First-principles data

junction between AlP and In0.25Al0.75P, coherently strained to (001)-oriented GaAs0.3125P0.6875 by HSE06+SOC => CBO (In0.25Al0.75P relative to AlP) 0.157 eV, VBO (AlP relative to In0.25Al0.75P) -0.204 eV, calculated band gap Eg of AlP 2.180 eV, calculated band gap Eg of In0.25Al0.75P 2.133 eV
orthorhombic AuMg2Ca [Cmcm, no. 63] by DFT (r2SCAN) => high-frequency edge of the phonon DOS 258 cm^-1, mean vibrational frequency 153 cm^-1, Debye temperature θD from the average phonon frequency 293 K, max. phononic bandgap width 12 cm^-1, energy of zero-point lattice vibrations 28.4 meV atom⁻¹, specific isochoric heat capacity cv at T = 298 K 0.331 J/(g K)
monoclinic ordered CdSnSb0.5As1.5 [C2, no. 5], at 600 K by r2SCAN+rVV10 => frequency ω at which the normalized cumulative κL reaches 50% 25 cm^-1, frequency ω at which the normalized cumulative κL reaches 90% 84 cm^-1
trigonal SiC [P3m1, no. 156], -1% uniaxial strain along [1-100] by DFT (r2SCAN) => electron band mass 0.35 mₑ [expt.: unstrained SiC (phase not stated): electron mass = 0.6 m_e]